{"compound": "InRbI4O12", "space_group": "C2, #5", "method": "DFT (r2SCAN)", "distance from oxygen to the closest atom in its first coordination shell [Å]": 1.787, "maximum first-shell O–neighbour separation r_max [Å]": 2.138}